Q: What does r²SCAN give for Co4Ni2Cu11 (R-3m)?
A: The calculated density is 9.19 g/cm3, the ΔE vs. competing phases is 49 meV atom⁻¹, the cohesion energy is 4.14 eV per atom and the total DOS at the Fermi energy is 0.50 per eV per atom.

Task: estimate the r²SCAN result for CsNiPtGe₂ (C2, no. 5).
Answer: calculated density 6.87 g/cm3, cohesion energy 4.05 eV per atom and total DOS at the Fermi energy 0.766 per eV per atom

Q: What does r²SCAN give for LaY₃Ge₃ (R3c, no. 161)?
A: The calculated density is 5.70 g/cm3, the ΔE vs. competing phases is 19 meV atom⁻¹, the cohesion energy is 4.97 eV per atom and the total DOS at the Fermi energy is 0.04 per eV per atom.

Task: estimate the vdW-DF3-opt2 result for TaNb3Te8 (P2/m).
Answer: calculated density 7.74 g/cm3, ΔE vs. competing phases 43 meV atom⁻¹ and total DOS at the Fermi energy 0.46 per eV per atom

Task: estimate the r²SCAN result for Co₆B (P4/nbm, no. 125).
Answer: calculated density 8.72 g/cm3, ΔE vs. competing phases 33 meV atom⁻¹, cohesion energy 4.98 eV per atom and total DOS at the Fermi energy 0.60 per eV per atom

Q: What does r²SCAN give for Li₂ZnNi₃O₈ (P2₁3, no. 198)?
A: The calculated density is 4.93 g/cm3, the ΔE vs. competing phases is -4 meV atom⁻¹ and the cohesion energy is 4.33 eV per atom.

Task: estimate the rev-vdW-DF2 result for SnMo₂S₅Te (P3m1, no. 156).
Answer: calculated density 5.418 g/cm3, ⟨dNN⟩ 2.516 Å, cell length a 3.379 Å, c 18.55 Å and avg. NN distance at the Sn site (6 neighbors) 2.555 Å

Q: What does r²SCAN give for Mg₂NbN₃ (C2/c, no. 15)?
A: The calculated density is 4.15 g/cm3, the ΔE vs. competing phases is -164 meV atom⁻¹ and the cohesion energy is 5.28 eV per atom.

Task: estimate the r2SCAN+rVV10 result for BiAsO4 (P21/m).
Answer: calculated density 6.67 g/cm3, ΔE vs. competing phases 29 meV atom⁻¹ and cohesion energy 4.31 eV per atom
Experimentally, BiAsO4 (phase not stated) has a density of 7.14 g/cm³.

Task: estimate the GGA-PBEsol result for BaAg2ZrTeS2Se (P1).
Answer: calculated density 5.590 g/cm3, ⟨dNN⟩ 2.597 Å, cell length a 6.448 Å, lattice constant b 6.451 Å, c 6.562 Å and avg. NN distance at the Zr site (4 neighbors) 2.542 Å

Q: What does r²SCAN give for Al₂ZrO₅ (C2/c, no. 15)?
A: The calculated density is 4.56 g/cm3, the ΔE vs. competing phases is 137 meV atom⁻¹ and the cohesion energy is 6.72 eV per atom.

Task: estimate the vdW-DF-cx result for Ta₂ReAu₂ (I4/mmm, no. 139).
Answer: calculated density 18.91 g/cm3, ΔE vs. competing phases 63 meV atom⁻¹ and total DOS at the Fermi energy 0.34 per eV per atom

Q: What does r2SCAN+rVV10 give for CrNbRuSe6 (P-1)?
A: The calculated density is 6.25 g/cm3, the ΔE vs. competing phases is 60 meV atom⁻¹, the cohesion energy is 4.41 eV per atom and the total DOS at the Fermi energy is 0.25 per eV per atom.

Task: estimate the r²SCAN result for Ba₅Al₄Ge₂O₇ (P3̄1c, no. 163).
Answer: calculated density 4.48 g/cm3, ΔE vs. competing phases 59 meV atom⁻¹ and cohesion energy 5.31 eV per atom

Q: What does r²SCAN give for calcium titanate (P6₃/mmc, no. 194)?
A: The calculated density is 3.82 g/cm3, the ΔE vs. competing phases is 116 meV atom⁻¹ and the cohesion energy is 6.38 eV per atom.
Measurements on CaTiO3 (Pnma) find a density of 4.1 g/cm³ (293 K).

Task: estimate the r2SCAN+rVV10 result for amorphous Si61Ca20La19 oxide (remark: a learned potential made the glass).
Answer: mass density (ρ) 3.44 g/cm3

Q: What does r²SCAN give for Sn₃MoO₆ (P2₁/c, no. 14)?
A: The calculated density is 6.06 g/cm3, the ΔE vs. competing phases is 17 meV atom⁻¹, the cohesion energy is 4.98 eV per atom and the total DOS at the Fermi energy is 0.06 per eV per atom.

Q: What does r²SCAN give for ordered Sc₀.₂In₀.₈N (F4̄3m, no. 216)?
A: The calculated density is 4.76 g/cm3, the ΔE vs. competing phases is 305 meV atom⁻¹ and the cohesion energy is 3.97 eV per atom.

Q: What does r²SCAN give for ZrSc₂RhCu₂Al₃ (Amm2, no. 38)?
A: The calculated density is 5.401 g/cm3, the ⟨dNN⟩ is 2.626 Å, the cell length a is 3.600 Å, the lattice constant b is 12.11 Å, the c is 6.941 Å and the average distance from Zr to its 15 nearest neighbors is 3.107 Å.

Task: estimate the r2SCAN+rVV10 result for glassy Sb-Te-As (40 at.% Te and 16 at.% As, balance Sb) (remark: a learned potential made the glass).
Answer: mass density (ρ) 5.860 g/cm3, tensile modulus 23.059 GPa, mean number of nearest neighbours 2.733, mean bond length 2.820 Å and energy of formation ΔEf 0.054 eV per atom

Task: estimate the r2SCAN+rVV10 result for Hg₄SiO₄ (Cc, no. 9).
Answer: calculated density 9.51 g/cm3, ΔE vs. competing phases 36 meV atom⁻¹ and cohesion energy 3.34 eV per atom

Q: What does r²SCAN give for YPdPt₄Al₂ (I4/mmm, no. 139)?
A: The calculated density is 13.49 g/cm3, the ΔE vs. competing phases is -32 meV atom⁻¹ and the total DOS at the Fermi energy is 0.20 per eV per atom.

Q: What does rev-vdW-DF2 give for Cd₃Sb₂S (P6̄m2, no. 187)?
A: The calculated density is 5.55 g/cm3, the ΔE vs. competing phases is 147 meV atom⁻¹ and the total DOS at the Fermi energy is 0.25 per eV per atom.

Task: estimate the r²SCAN result for Ti3NiAl2N (Fd-3m).
Answer: calculated density 4.95 g/cm3, ΔE vs. competing phases -54 meV atom⁻¹, cohesion energy 5.42 eV per atom and total DOS at the Fermi energy 0.30 per eV per atom

Task: estimate the r2SCAN+rVV10 result for AgAu₂GeSe₄ (I222, no. 23).
Answer: calculated density 7.81 g/cm3

Q: What does r²SCAN give for Mg₂Pt₂Ga (Immm, no. 71)?
A: The calculated density is 9.79 g/cm3, the ΔE vs. competing phases is -1 meV atom⁻¹, the cohesion energy is 4.36 eV per atom and the total DOS at the Fermi energy is 0.29 per eV per atom.

Task: estimate the r2SCAN+rVV10 result for Ba₂ThAs₂Se (R3̄m, no. 166).
Answer: calculated density 6.22 g/cm3 and cohesion energy 5.10 eV per atom

Q: What does r²SCAN give for ScTa4C5 (I4/m)?
A: The calculated density is 12.25 g/cm3, the ΔE vs. competing phases is 0 meV atom⁻¹, the cohesion energy is 8.15 eV per atom and the total DOS at the Fermi energy is 0.24 per eV per atom.

Q: What does r²SCAN give for BiNi₂GaO₆ (R3, no. 146)?
A: The calculated density is 7.709 g/cm3, the ⟨dNN⟩ is 1.957 Å, the cell length a is 5.151 Å, the c is 13.84 Å and the avg. NN distance at the Bi site (6 neighbors) is 2.347 Å.

Q: What does r2SCAN+rVV10 give for glassy HfScSiON (29.8 at.% Hf, 2.8 at.% Sc, 2.5 at.% Si, 57.1 at.% O and 7.8 at.% N) (remark: a learned potential made the glass)?
A: The mass density (ρ) is 8.838 g/cm3, the tensile modulus is 145.183 GPa, the mean cation coordination number is 6.163, the mean bond length is 2.094 Å and the energy of formation ΔEf is -3.417 eV per atom.

Q: What does r2SCAN+rVV10 give for SrCuTeF (P4/nmm, no. 129)?
A: The calculated density is 6.08 g/cm3, the ΔE vs. competing phases is 4 meV atom⁻¹ and the cohesion energy is 4.48 eV per atom.

Q: What does r²SCAN give for Al₇P₂Bi₃Sb₂ (Cm, no. 8)?
A: The calculated density is 4.831 g/cm3, the ⟨dNN⟩ is 2.548 Å, the cell length a is 30.52 Å, the lattice constant b is 4.269 Å, the c is 6.035 Å and the conventional-cell β is 101.4 degrees.